{"compound": "rock-salt cadmium oxide", "system": "under 8 GPa pressure", "measured": "CdO (Fm-3m) at ambient pressure: optical gap = 2.5 eV", "method": "WC", "calculated VBM–CBM gap [eV]": 0.00}
{"compound": "GaS", "system": "sheet, two layers, turned 180°, S over S", "method": "PBE+D3(BJ)", "IP [eV]": 6.09}